| Crystal | Symmetry | Theory | Result |
|---|---|---|---|
| calcium lanthanum copper silicide CaLaCuSi3 | Fmmm, #69 | r2SCAN meta-GGA | superconducting gap 0.069 meV; London penetration depth 74 nm; coherence length 970 nm; Sommerfeld coefficient with phonon enhancement 7.9 mJ/(K² mol of formula units); states of both spins at Fermi level 0.40 per eV per atom; plasma energy 3.2 eV |
| zirconium bismuth phosphide Zr6Bi2P | P-62m, #189 | r2SCAN meta-GGA | superconducting gap 0.43 meV; gap spread 28 %; London penetration depth 110 nm; coherence length 77 nm; Sommerfeld coefficient with phonon enhancement 24 mJ/(K² mol of formula units); states of both spins at Fermi level 0.69 per eV per atom |
| intermetallic LaPd2Ga3 | P6/mmm, #191 | r2SCAN meta-GGA | superconducting gap 0.18 meV; gap spread 98 %; London penetration depth 43 nm; coherence length 590 nm; Sommerfeld coefficient with phonon enhancement 8.1 mJ/(K² mol of formula units); states of both spins at Fermi level 0.37 per eV per atom |